Simulation summary

formula & symmetry & theory & result \\
\hline
InPO4·H2O & P-1 & r2SCAN+rVV10 & conventional cell volume 181.6 Å³; number of formula units Z 2 \\
InGaAlN3 & P3m1 & PET-MAD-S 1.6 (machine-learned potential) & cell volume 148.8 Å³; number of formula units Z 2; volume per atom 12.40 Å³ \\
RuPt & Pm-3m & DFT (PBEsol) & volume of the conventional unit cell (2 atoms) 29.04 Å³; volume per atom 14.52 Å³ \\
K3SrF5 & P21/m & r2SCAN meta-GGA & unit-cell volume 650.9 Å³; number of atoms in the cell 36 \\
vacancy-ordered double perovskite Rb2PdBr6 & Fm-3m & rev-vdW-DF2 & unit cell volume (Z = 4) 1107 Å³ \\
vacancy-ordered double perovskite Cs2SnCl6 & - & DFT (PBE) & cell volume (36 atoms) 1243 Å³ \\
BaCaAg4Ge2S8 & P222 & vdW-DF2 & conventional cell volume (16 atoms) 404.5 Å³; volume per atom 25.28 Å³ \\
Sc2HfN3 & Immm & rev-vdW-DF2 & unit cell volume 136.3 Å³; number of atoms in the cell 12 \\
Ga2Al3AsSb4 & Imm2 & MACE-MPA-0 (machine-learned potential) & cell volume V 570.4 Å³; number of atoms in the cell 20 \\
Ca3GaN3 & P4/mmm & DFT (PBEsol) & cell volume V (Z = 1) 110.5 Å³; volume per atom 15.79 Å³ \\
La2AlGe & Amm2 & r2SCAN meta-GGA & unit cell volume (Z = 2) 224.7 Å³ \\
TlAlPAs & I4_1md & DFT (PBEsol) & unit-cell volume (16 atoms) 325.8 Å³; volume per atom 20.36 Å³ \\
Na4LiF5 & Imm2 & r2SCAN meta-GGA & unit-cell volume 228.2 Å³; number of formula units Z 2; volume per atom 11.41 Å³ \\
CaCoO3 & Pnma & r2SCAN meta-GGA & unit cell volume 200.2 Å³; number of formula units Z 4; volume per atom 10.01 Å³ \\
CdI2-type MnI2 & - & LAK & unit-cell volume 108.5 Å³; number of formula units Z 1 \\
Na4FeAl3O8 & P1 & r2SCAN+U & cell volume (Z = 1) 201.9 Å³ \\
Zr3SnO8 & Immm & DFT (PBEsol) & unit cell volume 302.7 Å³; number of atoms in the cell 24; volume per atom 12.61 Å³ \\
V5OsSi2 & P-4m2 & r2SCAN meta-GGA & unit-cell volume 101.9 Å³; number of formula units Z 1; volume per atom 12.74 Å³ \\
paramontroseite VO2 & Pnma & r2SCAN meta-GGA & cell volume V (12 atoms) 126.6 Å³ \\
InScN2 & Cm & DFT (PBEsol) & unit cell volume 235.4 Å³; number of formula units Z 4; volume per atom 14.71 Å³ \\
Cr3Ir4O14 & Pnnm & r2SCAN+U & unit cell volume 432.2 Å³; number of formula units Z 2 \\
Sr3In2O6 & Pmc2_1 & r2SCAN meta-GGA & cell volume V 657.8 Å³; number of atoms in the cell 44 \\
TaRu5Si4 & P4/mmm & BEEF-vdW & unit cell volume 133.2 Å³; number of formula units Z 1 \\
BaSrSb2As2 & Pm & MACE-MPA-0 (machine-learned potential) & volume of the conventional unit cell 187.8 Å³; number of atoms in the cell 6 \\